First-principles data

HfPtIn (P-62c) was studied in r2SCAN meta-GGA, where its In-site Vzz equals 7.12 ×10²¹ V/m² and its electric field gradient asymmetry η at the indium nucleus equals 0.40.
K3BiAs6Se12 (P-3) was studied in r2SCAN and r2SCAN+rVV10, where its ε∞ equals 7.52, its ionic dielectric constant ε_ion equals 6.04, its optical index n equals 2.74, its birefringence equals 0.628, its sub-gap reflectivity R equals 0.217 and its αe equals 103 Å³ per formula unit.
DyGa3 (R-3m) was studied in r2SCAN meta-GGA, where its intrinsic (phonon-limited) resistivity along the easy transport direction at room temperature equals 23.09 μΩ·cm.
Within Boltzmann equation in r2SCAN, Li2CaGeO4 (I-42m) is found to have a r2SCAN BTE coherent share of κ_lat at room temperature of 5.00 %, a r2SCAN Boltzmann-transport lattice thermal conductivity anisotropy (highest/lowest direction) at room temperature of 1.55, a lowest directional κL at room temperature (r2SCAN, phonon BTE) of 5.67 W/mK, a ⟨Γ/ω⟩ (phonon BTE, r2SCAN, 300 K) of 1.90 % and a directionally averaged lattice contribution to the thermal conductivity at room temperature (DFT, r2SCAN) of 7.7 W/mK.
Within r2SCAN meta-GGA, the (010) surface of Ca2MgCrN4 (Pmn21) (ending in Ca2N2 over MgCr) is found to have a displacement of surface nitrogen atoms away from the middle of the slab of -0.06 angstrom and a displacement of surface calcium atoms away from the middle of the slab of -0.11 angstrom.
Cs2RbFeCl6 (Fm-3m) was studied in r2SCAN+U+rVV10, where its conduction-band effective mass equals 34.00 mₑ.
RbNbN2 (Pbca) was studied in r2SCAN meta-GGA, where its volume per atom equals 19.4 Å³/atom.
The 193Ir Mössbauer spectrum of Y3MgIr2 (P4/mmm) was studied in r2SCAN meta-GGA, where its Ir IS vs. Ir metal equals 1.59 mm/s.
Within DFT (PBEsol), ScCoPd2 (P4/mmm) is found to have a modulus of rigidity (G) of 71 GPa and an elastic modulus of 187 GPa.
Within r2SCAN+rVV10, Ag2Pb2US6 (C2/m) is found to have an energy separation ΔE to the next valence band of 0.14 eV.
Ca2MnPuO6 (R-3) was studied in r2SCAN+U, where its net magnetization equals 0.70 μB per atom.
Within HSE12, Pt2CuAl (P4/mmm) is found to have a lowest zone-center optical phonon frequency (negative if imaginary) of 105.9 cm-1.
Within r2SCAN meta-GGA, the (221) facet of B2 CoGa (Pm-3m) is found to have a surface energy γ of 1.84 J/m2.
Within DFT (PBEsol), HfIrCuIn (F-43m) is found to have a lowest zone-center optical phonon frequency (negative if imaginary) of 94.96 cm-1.
Gd3Al2 (P42/mnm) was studied in r2SCAN meta-GGA, where its net magnetization equals 4.95 μB per atom. In the lab, Gd3Al2 (phase not stated) shows a saturation moment per atom of 4.26 μB.
K3CeV2O8 (P-3m1) was studied in r2SCAN+U, where its saturation magnetization equals 0.048 T.